DFT results

* Ag3 Ir1 (Pm-3m, no. 221): DFT (PBE) conventional cell volume 67.04 Å³, number of atoms in the cell 4
* Li2 Sc2 Se3 Te1 (R3m, no. 160): DFT (PBEsol) conventional cell volume (hexagonal axes) 652.7 Å³, number of atoms in the cell 24
* Au2(SeO3)2(SeO4) (Cmc21): r²SCAN+D4 conventional cell volume 883.8 Å³, number of atoms in the cell 60
* Al3 In1 Sb4 (Pm, no. 6): PET-MAD-S 1.6 (machine-learned potential) conventional cell volume 246.3 Å³, number of atoms in the cell 8